V8CrW3 (#12); GGA-PBEsol; volume of the conventional unit cell 324.2 Å³; number of atoms in the cell 24